First-principles data

[r2SCAN+rVV10] monoclinic ErKBr4 in P2/c, no. 13: unit cell volume = 410.4 Å³, number of atoms in the cell = 12
[r2SCAN+rVV10] hexagonal CuYTl2Te3 in P6_3/mmc, no. 194: unit cell volume = 435.3 Å³, number of formula units Z = 2, volume per atom = 31.09 Å³
[r2SCAN+rVV10] tetragonal SnZnCs2Se4 in P4_2/mcm, no. 132: unit cell volume (Z = 2) = 491.2 Å³
[DFT (PBEsol)] orthorhombic Zn4RuMn in Immm, no. 71 (remark: not the ground state): unit cell volume (Z = 2) = 159.7 Å³, volume per atom = 13.31 Å³
[PET-MAD-S 1.6 (machine-learned potential)] orthorhombic In2Ca3As4 in Pnnm, no. 58: unit cell volume = 465.8 Å³, number of formula units Z = 2
[GAM] Ba2Nb2Se2OF2 in I4/mmm: unit cell volume = 365.0 Å³, number of formula units Z = 2
[r2SCANh] rhombohedral Lu2LiRbO4 in R-3m, no. 166: unit cell volume (hexagonal axes) = 330.7 Å³, number of formula units Z = 3
[DFT (PBEsol)] tetragonal UCu4O5 in I4/m, no. 87: unit cell volume (Z = 2) = 230.8 Å³
[BLYP] orthorhombic TiNbSi2 in Cmmm, no. 65: unit cell volume (Z = 2) = 130.6 Å³
[PW91] orthorhombic V2NbTaO10 in Amm2, no. 38: unit cell volume = 443.7 Å³, number of atoms in the cell = 28, volume per atom = 15.85 Å³
[OFR2] tetragonal Au6TaMg in P4/mmm, no. 123: unit cell volume (Z = 1) = 137.8 Å³
[HSE06 hybrid DFT] rhombohedral CrSc3O6 in R-3, no. 148: unit cell volume (hexagonal axes, 60 atoms) = 678.0 Å³, volume per atom = 11.30 Å³
[SevenNet-l3i5 (machine-learned potential)] Li2TaO3 in C2/c: unit cell volume (Z = 4) = 225.5 Å³
[r2SCAN+rVV10] rhombohedral AgPm7Cl12 in R-3, no. 148: unit cell volume (hexagonal axes, 60 atoms) = 1675 Å³
[DFT (PBEsol)] K2LiScI3Br3 in Cm: unit cell volume = 645.1 Å³, number of atoms in the cell = 20
[r2SCAN meta-GGA] Ce3NiGe2 in Pnma: unit cell volume (24 atoms) = 589.0 Å³
[DFT (PBEsol)] monoclinic Zn4CdMgO6 in Cm, no. 8: unit cell volume (24 atoms) = 300.1 Å³, volume per atom = 12.50 Å³
[optB88-vdW] TaNiCo4 in F-43m: unit cell volume = 282.8 Å³, number of formula units Z = 4, volume per atom = 11.78 Å³
[CHGNet 0.3.0 (machine-learned potential)] tetragonal BiScBa2N6 in P4/mmm, no. 123: unit cell volume = 165.7 Å³, number of formula units Z = 1, volume per atom = 16.57 Å³
[SevenNet-l3i5 (machine-learned potential)] trigonal Al2YSi2 in P-3m1, no. 164: unit cell volume (5 atoms) = 101.0 Å³, volume per atom = 20.19 Å³
[rev-vdW-DF2] trigonal silver fulminate (AgNCO): unit cell volume (hexagonal axes, Z = 18) = 1188 Å³
[DFT-LDA] orthorhombic CoFePI in Pmm2, no. 25: unit cell volume = 68.96 Å³, number of formula units Z = 1
[rVV10] In3Ga5Se4S4 in Pm: unit cell volume (16 atoms) = 415.3 Å³
[r2SCAN+rVV10] monoclinic TiHfMg2N4 in P2/m, no. 10: unit cell volume (8 atoms) = 83.60 Å³